{"formula": "NaSc8(NH)(NH2)3F20", "sg": "Pm", "xc": "HSE", "calculated band gap [eV]": 4.56}
{"formula": "Sc2GeO5", "sg": "C2/c", "xc": "r²SCAN", "calculated band gap [eV]": 5.04}
{"formula": "FePS4", "sg": "C2/m", "case": "on the lattice of FePSe4", "xc": "HSE", "calculated band gap [eV]": 1.13}
{"formula": "TiAuIn", "sg": "F-43m", "case": "(001) in-plane biaxial strain of +2%", "xc": "r²SCAN0", "calculated band gap [eV]": 1.38}
{"formula": "BaGa2P2O7", "sg": "R32", "case": "lattice fixed to that of BaGa2B2O7", "xc": "GGA-PBEsol", "remark": "doubtful: a control may not isolate what it is meant to, or may not be quite as described", "calculated band gap [eV]": 3.87}
{"formula": "Sn3WSe5", "sg": "Pc", "xc": "HSE06+D3", "calculated band gap [eV]": 1.01}
{"formula": "Cd4ZnTe5", "sg": "R3m", "xc": "HSE", "calculated band gap [eV]": 1.57, "measured": "Cd0.8Zn0.2Te (alloy, F-43m): optical gap 1.57 eV (300 K, transmission cut-on energy, optical transmission)"}
{"formula": "RbK2DyV2O8", "sg": "P-3m1", "xc": "HSE", "remark": "4f levels left out", "calculated band gap [eV]": 4.98}
{"formula": "Na2InPuI6", "sg": "R3", "xc": "r²SCAN+U", "calculated band gap [eV]": 1.18}
{"formula": "Ni3Al2Si", "sg": "P4/mmm", "xc": "r²SCAN", "calculated band gap [eV]": 0.00}
{"formula": "Ag5Br2F3", "sg": "C2/m", "xc": "HSE", "calculated band gap [eV]": 1.46}
{"formula": "shcherbinaite (vanadium pentoxide)", "xc": "r²SCAN+D3(BJ)", "calculated band gap [eV]": 2.11, "measured": "band gap 2.1 eV"}
{"formula": "Cs3Ag2YF9", "sg": "P-3m1", "xc": "r²SCAN", "calculated band gap [eV]": 0.00}
{"formula": "CS14", "sg": "R-3m", "case": "external pressure of 4 GPa", "xc": "GW (G₀W₀@PBE)", "calculated band gap [eV]": 3.57}
{"formula": "RhPdBeAl5", "sg": "P-6m2", "xc": "r²SCAN", "calculated band gap [eV]": 0.00}
{"formula": "K2La2IrO7", "sg": "R-3c", "xc": "HSE", "calculated band gap [eV]": 2.20}
{"formula": "ScPt2Si(010)", "sg": "Cmcm", "case": "14.6 Å slab", "xc": "r²SCAN", "calculated band gap [eV]": 0.00}
{"formula": "CsPbHoBr6", "sg": "P312", "xc": "HSE", "remark": "4f levels left out", "calculated band gap [eV]": 4.89}
{"formula": "Nb2Ir3Ru3", "sg": "P-3m1", "xc": "HSE", "calculated band gap [eV]": 0.00}
{"formula": "Hg4SSe3", "sg": "R3m", "xc": "r²SCAN0+SOC", "remark": "doubtful: the k-mesh, or the interpolation on it, may be too coarse", "calculated band gap [eV]": 0.45}
{"formula": "NdGeF", "sg": "Cmcm", "xc": "HSE", "remark": "4f levels left out", "calculated band gap [eV]": 0.00}
{"formula": "CaCr2(PO4)2", "sg": "P-1", "xc": "HSE", "calculated band gap [eV]": 3.91}
{"formula": "RbIrSe2", "sg": "R-3m", "case": "lattice fixed to that of KIrSe2", "xc": "HSE", "calculated band gap [eV]": 1.98}
{"formula": "Zn2Be2Se3S", "sg": "C2", "xc": "HSE", "calculated band gap [eV]": 3.58}